InGaWO6 (space group #113) | DFT-HSE06 | volume of the conventional unit cell (18 atoms) 202.9 Å³
Ni2MnGeO6 (space group #146) | r²SCAN+U | unit cell volume (hexagonal axes) 282.6 Å³ | number of formula units Z 3
TaSi4C3Ge2 (space group #8) | GFN1-xTB (tight binding) (remark: doubtful: it relaxed to a cell whose proportions differ from the given one's by over 8%) | unit cell volume (20 atoms) 295.0 Å³
Ca2Ga4Se7S (space group #6) | DFT-r2SCAN | cell volume V 351.0 Å³ | number of formula units Z 1